Calculated properties

Q: What does r2SCAN meta-GGA give for Pt$_3$La$_4$Si (space group Pmm2, no. 25)?
A: The DOS(E$_F$) is 0.65 per eV per atom.

Task: estimate the r2SCAN meta-GGA result for Y2ScNi9 (space group R-3m).
Answer: DOS(E$_F$) 0.71 per eV per atom

Task: estimate the r2SCAN meta-GGA result for Mo$_8$W$_2$Nb (space group C2/m, no. 12).
Answer: DOS(E$_F$) 0.46 per eV per atom

Task: estimate the r2SCAN meta-GGA result for Fe$_5$Mn (space group Cmmm, no. 65).
Answer: DOS(E$_F$) 0.76 per eV per atom